First-principles data

According to r2SCAN+rVV10, ZrS3 [P21/m] has a vibrational Helmholtz free energy at 50 K of 44 meV/atom, a vibrational Helmholtz free energy at 100 K of 42 meV/atom, a vibrational Helmholtz free energy at 200 K of 29 meV/atom, a vibrational Helmholtz free energy at 298 K of 6 meV/atom, a vibrational Helmholtz free energy at 600 K of -103 meV/atom and a vibrational Helmholtz free energy at 1000 K of -307 meV/atom. At the r²SCAN level, Ag6RuF12 [R-3] shows a vibrational Helmholtz free energy at 50 K of 36 meV/atom, a vibrational Helmholtz free energy at 100 K of 31 meV/atom, a vibrational Helmholtz free energy at 200 K of 9 meV/atom, a vibrational Helmholtz free energy at 298 K of -22 meV/atom, a vibrational Helmholtz free energy at 600 K of -160 meV/atom and a vibrational Helmholtz free energy at 1000 K of -400 meV/atom. According to r²SCAN, NdRbO$_{2}$ [R$\bar{3}$m, #166] has a vibrational Helmholtz free energy at 50 K of 40 meV/atom, a vibrational Helmholtz free energy at 100 K of 37 meV/atom, a vibrational Helmholtz free energy at 200 K of 20 meV/atom, a vibrational Helmholtz free energy at 298 K of -6 meV/atom, a vibrational Helmholtz free energy at 600 K of -128 meV/atom and a vibrational Helmholtz free energy at 1000 K of -348 meV/atom. At the r²SCAN level, AgYSe$_{2}$ [P$\bar{4}$2$_{1}$m, #113] shows a vibrational Helmholtz free energy at 50 K of 21 meV/atom, a vibrational Helmholtz free energy at 100 K of 14 meV/atom, a vibrational Helmholtz free energy at 200 K of -12 meV/atom, a vibrational Helmholtz free energy at 298 K of -51 meV/atom, a vibrational Helmholtz free energy at 600 K of -212 meV/atom and a vibrational Helmholtz free energy at 1000 K of -486 meV/atom. According to r²SCAN, CdYb [Pm$\bar{3}$m, #221] has a vibrational Helmholtz free energy at 50 K of 12 meV/atom, a vibrational Helmholtz free energy at 100 K of 3 meV/atom, a vibrational Helmholtz free energy at 200 K of -33 meV/atom, a vibrational Helmholtz free energy at 298 K of -80 meV/atom, a vibrational Helmholtz free energy at 600 K of -270 meV/atom and a vibrational Helmholtz free energy at 1000 K of -582 meV/atom. At the r²SCAN level, ringwoodite (Mg$_{2}$SiO$_{4}$) shows a vibrational Helmholtz free energy at 50 K of 89 meV/atom, a vibrational Helmholtz free energy at 100 K of 89 meV/atom, a vibrational Helmholtz free energy at 200 K of 85 meV/atom, a vibrational Helmholtz free energy at 298 K of 76 meV/atom, a vibrational Helmholtz free energy at 600 K of 17 meV/atom and a vibrational Helmholtz free energy at 1000 K of -114 meV/atom. According to r²SCAN, MgAs$_{2}$O$_{4}$ [P4$_{2}$/mbc, #135] has a vibrational Helmholtz free energy at 50 K of 68 meV/atom, a vibrational Helmholtz free energy at 100 K of 67 meV/atom, a vibrational Helmholtz free energy at 200 K of 57 meV/atom, a vibrational Helmholtz free energy at 298 K of 41 meV/atom, a vibrational Helmholtz free energy at 600 K of -45 meV/atom and a vibrational Helmholtz free energy at 1000 K of -214 meV/atom. At the r2SCAN+U+rVV10 level, InSnVF6 [P1] shows a vibrational Helmholtz free energy at 50 K of 42 meV/atom, a vibrational Helmholtz free energy at 100 K of 37 meV/atom, a vibrational Helmholtz free energy at 200 K of 19 meV/atom, a vibrational Helmholtz free energy at 298 K of -8 meV/atom, a vibrational Helmholtz free energy at 600 K of -134 meV/atom and a vibrational Helmholtz free energy at 1000 K of -358 meV/atom. At the r2SCAN+rVV10 level, cotunnite-type SnCl$_{2}$ [Pnma, #62] shows a vibrational Helmholtz free energy at 50 K of 21 meV/atom, a vibrational Helmholtz free energy at 100 K of 14 meV/atom, a vibrational Helmholtz free energy at 200 K of -14 meV/atom, a vibrational Helmholtz free energy at 298 K of -54 meV/atom, a vibrational Helmholtz free energy at 600 K of -219 meV/atom and a vibrational Helmholtz free energy at 1000 K of -497 meV/atom. At the r2SCAN+rVV10 level, SrLa2Se4 [Fd-3m] shows a vibrational Helmholtz free energy at 50 K of 20 meV/atom, a vibrational Helmholtz free energy at 100 K of 13 meV/atom, a vibrational Helmholtz free energy at 200 K of -14 meV/atom, a vibrational Helmholtz free energy at 298 K of -53 meV/atom, a vibrational Helmholtz free energy at 600 K of -218 meV/atom and a vibrational Helmholtz free energy at 1000 K of -495 meV/atom. According to r²SCAN, BaSr$_{2}$P$_{2}$O$_{8}$ [R$\bar{3}$m, #166] has a vibrational Helmholtz free energy at 50 K of 78 meV/atom, a vibrational Helmholtz free energy at 100 K of 76 meV/atom, a vibrational Helmholtz free energy at 200 K of 65 meV/atom, a vibrational Helmholtz free energy at 298 K of 47 meV/atom, a vibrational Helmholtz free energy at 600 K of -42 meV/atom and a vibrational Helmholtz free energy at 1000 K of -214 meV/atom. At the r2SCAN+rVV10 level, AgAuGa2Te4 [I-4] shows a vibrational Helmholtz free energy at 50 K of 19 meV/atom, a vibrational Helmholtz free energy at 100 K of 11 meV/atom, a vibrational Helmholtz free energy at 200 K of -19 meV/atom, a vibrational Helmholtz free energy at 298 K of -61 meV/atom, a vibrational Helmholtz free energy at 600 K of -233 meV/atom and a vibrational Helmholtz free energy at 1000 K of -522 meV/atom. According to r2SCAN+rVV10, CrV2Se2S4 [Pc] has a vibrational Helmholtz free energy at 50 K of 45 meV/atom, a vibrational Helmholtz free energy at 100 K of 43 meV/atom, a vibrational Helmholtz free energy at 200 K of 30 meV/atom, a vibrational Helmholtz free energy at 298 K of 9 meV/atom, a vibrational Helmholtz free energy at 600 K of -99 meV/atom and a vibrational Helmholtz free energy at 1000 K of -299 meV/atom. At the r2SCAN+rVV10 level, Ba3AlS4Br [Pnma] shows a vibrational Helmholtz free energy at 50 K of 31 meV/atom, a vibrational Helmholtz free energy at 100 K of 26 meV/atom, a vibrational Helmholtz free energy at 200 K of 3 meV/atom, a vibrational Helmholtz free energy at 298 K of -30 meV/atom, a vibrational Helmholtz free energy at 600 K of -174 meV/atom and a vibrational Helmholtz free energy at 1000 K of -423 meV/atom. According to r²SCAN, Li$_{2}$SnO$_{6}$H$_{6}$ [P2$_{1}$/c, #14] has a vibrational Helmholtz free energy at 50 K of 169 meV/atom, a vibrational Helmholtz free energy at 100 K of 168 meV/atom, a vibrational Helmholtz free energy at 200 K of 162 meV/atom, a vibrational Helmholtz free energy at 298 K of 152 meV/atom, a vibrational Helmholtz free energy at 600 K of 95 meV/atom and a vibrational Helmholtz free energy at 1000 K of -27 meV/atom. At the r²SCAN level, TiZrCa$_{2}$O$_{6}$ [P2$_{1}$/c, #14] shows a vibrational Helmholtz free energy at 50 K of 62 meV/atom, a vibrational Helmholtz free energy at 100 K of 61 meV/atom, a vibrational Helmholtz free energy at 200 K of 53 meV/atom, a vibrational Helmholtz free energy at 298 K of 36 meV/atom, a vibrational Helmholtz free energy at 600 K of -50 meV/atom and a vibrational Helmholtz free energy at 1000 K of -222 meV/atom. According to r2SCAN+rVV10, AsS$_{2}$ [P2$_{1}$, #4] has a vibrational Helmholtz free energy at 50 K of 39 meV/atom, a vibrational Helmholtz free energy at 100 K of 35 meV/atom, a vibrational Helmholtz free energy at 200 K of 18 meV/atom, a vibrational Helmholtz free energy at 298 K of -9 meV/atom, a vibrational Helmholtz free energy at 600 K of -133 meV/atom and a vibrational Helmholtz free energy at 1000 K of -357 meV/atom. According to r²SCAN, MgO [Ibam, #72] has a vibrational Helmholtz free energy at 50 K of 75 meV/atom, a vibrational Helmholtz free energy at 100 K of 75 meV/atom, a vibrational Helmholtz free energy at 200 K of 70 meV/atom, a vibrational Helmholtz free energy at 298 K of 59 meV/atom, a vibrational Helmholtz free energy at 600 K of -9 meV/atom and a vibrational Helmholtz free energy at 1000 K of -154 meV/atom. According to r2SCAN+rVV10, Ba2Hf3S8 [C2/m] has a vibrational Helmholtz free energy at 50 K of 34 meV/atom, a vibrational Helmholtz free energy at 100 K of 29 meV/atom, a vibrational Helmholtz free energy at 200 K of 10 meV/atom, a vibrational Helmholtz free energy at 298 K of -20 meV/atom, a vibrational Helmholtz free energy at 600 K of -153 meV/atom and a vibrational Helmholtz free energy at 1000 K of -389 meV/atom. At the r²SCAN level, beta-FeB [Pnma] shows a vibrational Helmholtz free energy at 50 K of 77 meV/atom, a vibrational Helmholtz free energy at 100 K of 76 meV/atom, a vibrational Helmholtz free energy at 200 K of 71 meV/atom, a vibrational Helmholtz free energy at 298 K of 58 meV/atom, a vibrational Helmholtz free energy at 600 K of -13 meV/atom and a vibrational Helmholtz free energy at 1000 K of -162 meV/atom. According to r2SCAN+rVV10, Cs2SiSe4 [C2/m] has a vibrational Helmholtz free energy at 50 K of 24 meV/atom, a vibrational Helmholtz free energy at 100 K of 16 meV/atom, a vibrational Helmholtz free energy at 200 K of -13 meV/atom, a vibrational Helmholtz free energy at 298 K of -54 meV/atom, a vibrational Helmholtz free energy at 600 K of -220 meV/atom and a vibrational Helmholtz free energy at 1000 K of -501 meV/atom. At the r2SCAN+rVV10 level, ScNaCl$_{4}$ [Pbcn, #60] shows a vibrational Helmholtz free energy at 50 K of 31 meV/atom, a vibrational Helmholtz free energy at 100 K of 27 meV/atom, a vibrational Helmholtz free energy at 200 K of 7 meV/atom, a vibrational Helmholtz free energy at 298 K of -23 meV/atom, a vibrational Helmholtz free energy at 600 K of -160 meV/atom and a vibrational Helmholtz free energy at 1000 K of -400 meV/atom. According to r2SCAN+rVV10, C$_{2}$H$_{5}$Li$_{2}$NO$_{6}$S [Pna2$_{1}$, #33] has a vibrational Helmholtz free energy at 50 K of 173 meV/atom, a vibrational Helmholtz free energy at 100 K of 172 meV/atom, a vibrational Helmholtz free energy at 200 K of 165 meV/atom, a vibrational Helmholtz free energy at 298 K of 155 meV/atom, a vibrational Helmholtz free energy at 600 K of 99 meV/atom and a vibrational Helmholtz free energy at 1000 K of -17 meV/atom. At the r²SCAN level, Ru2CrGe [Fm-3m] shows a vibrational Helmholtz free energy at 50 K of 39 meV/atom, a vibrational Helmholtz free energy at 100 K of 37 meV/atom, a vibrational Helmholtz free energy at 200 K of 24 meV/atom, a vibrational Helmholtz free energy at 298 K of 1 meV/atom, a vibrational Helmholtz free energy at 600 K of -112 meV/atom and a vibrational Helmholtz free energy at 1000 K of -321 meV/atom. According to r²SCAN, Ni$_{2}$Ti$_{2}$GeSb [I$\bar{4}$2d, #122] has a vibrational Helmholtz free energy at 50 K of 36 meV/atom, a vibrational Helmholtz free energy at 100 K of 34 meV/atom, a vibrational Helmholtz free energy at 200 K of 19 meV/atom, a vibrational Helmholtz free energy at 298 K of -6 meV/atom, a vibrational Helmholtz free energy at 600 K of -125 meV/atom and a vibrational Helmholtz free energy at 1000 K of -342 meV/atom. According to r²SCAN, PtSO$_{4}$ [P4$_{2}$/m, #84] has a vibrational Helmholtz free energy at 50 K of 94 meV/atom, a vibrational Helmholtz free energy at 100 K of 92 meV/atom, a vibrational Helmholtz free energy at 200 K of 83 meV/atom, a vibrational Helmholtz free energy at 298 K of 69 meV/atom, a vibrational Helmholtz free energy at 600 K of -6 meV/atom and a vibrational Helmholtz free energy at 1000 K of -157 meV/atom. At the r2SCAN+rVV10 level, Ca$_{3}$AsP [P2$_{1}$/c, #14] shows a vibrational Helmholtz free energy at 50 K of 32 meV/atom, a vibrational Helmholtz free energy at 100 K of 29 meV/atom, a vibrational Helmholtz free energy at 200 K of 11 meV/atom, a vibrational Helmholtz free energy at 298 K of -18 meV/atom, a vibrational Helmholtz free energy at 600 K of -148 meV/atom and a vibrational Helmholtz free energy at 1000 K of -380 meV/atom. According to r2SCAN+rVV10, Mg$_{2}$BaSb$_{2}$ [P$\bar{3}$m1, #164] has a vibrational Helmholtz free energy at 50 K of 25 meV/atom, a vibrational Helmholtz free energy at 100 K of 20 meV/atom, a vibrational Helmholtz free energy at 200 K of -3 meV/atom, a vibrational Helmholtz free energy at 298 K of -38 meV/atom, a vibrational Helmholtz free energy at 600 K of -188 meV/atom and a vibrational Helmholtz free energy at 1000 K of -446 meV/atom. According to r²SCAN, CuLiF$_{4}$ [P2$_{1}$/c, #14] has a vibrational Helmholtz free energy at 50 K of 56 meV/atom, a vibrational Helmholtz free energy at 100 K of 54 meV/atom, a vibrational Helmholtz free energy at 200 K of 43 meV/atom, a vibrational Helmholtz free energy at 298 K of 23 meV/atom, a vibrational Helmholtz free energy at 600 K of -76 meV/atom and a vibrational Helmholtz free energy at 1000 K of -263 meV/atom. According to r²SCAN, Heusler SnPd$_{2}$Y has a vibrational Helmholtz free energy at 50 K of 17 meV/atom, a vibrational Helmholtz free energy at 100 K of 9 meV/atom, a vibrational Helmholtz free energy at 200 K of -22 meV/atom, a vibrational Helmholtz free energy at 298 K of -65 meV/atom, a vibrational Helmholtz free energy at 600 K of -240 meV/atom and a vibrational Helmholtz free energy at 1000 K of -533 meV/atom. According to r²SCAN, thiospinel Ti$_{2}$CuS$_{4}$ [Fd$\bar{3}$m, #227] has a vibrational Helmholtz free energy at 50 K of 42 meV/atom, a vibrational Helmholtz free energy at 100 K of 39 meV/atom, a vibrational Helmholtz free energy at 200 K of 26 meV/atom, a vibrational Helmholtz free energy at 298 K of 2 meV/atom, a vibrational Helmholtz free energy at 600 K of -110 meV/atom and a vibrational Helmholtz free energy at 1000 K of -318 meV/atom. At the r²SCAN level, M-TaErO$_{4}$ shows a vibrational Helmholtz free energy at 50 K of 68 meV/atom, a vibrational Helmholtz free energy at 100 K of 66 meV/atom, a vibrational Helmholtz free energy at 200 K of 56 meV/atom, a vibrational Helmholtz free energy at 298 K of 39 meV/atom, a vibrational Helmholtz free energy at 600 K of -49 meV/atom and a vibrational Helmholtz free energy at 1000 K of -221 meV/atom.